Computed values

OSc3Ti [Pm-3m], in the Sc3SnO lattice; PBEsol+DMFT; electronic specific-heat coefficient γ: 30.730 mJ/(mol K²)
B2Fe2In [Cmmm], in the Fe2AlB2 lattice; PBEsol+DMFT; electronic specific-heat coefficient γ: 23.755 mJ/(mol K²)
AgNiS2 [P6_3/mmc], (11-20) face, 5.0 Å slab; PBEsol+DMFT; electronic specific-heat coefficient γ: 4.260 mJ/(mol K²)
FeGe2Ti2 [P4/mbm]; PBEsol+DMFT; electronic specific-heat coefficient γ: 19.175 mJ/(mol K²)
Ba2CuO3 [Immm], +2.4% strain applied along the [010] axis; PBEsol+DMFT; electronic specific-heat coefficient γ: 1.944 mJ/(mol K²)
Ba2NiP [R3m]; PBEsol+DMFT; electronic specific-heat coefficient γ: 7.216 mJ/(mol K²)
Co4Ir5 [I4/mmm], (100) face, 7.8 Å slab; PBEsol+DMFT (remark: not the ground state); electronic specific-heat coefficient γ: 121.23 mJ/(mol K²)
D019 WCo3 [P63/mmc], -1.2% biaxial strain in the (0001) plane; PBEsol+DMFT; electronic specific-heat coefficient γ: 16.516 mJ/(mol K²)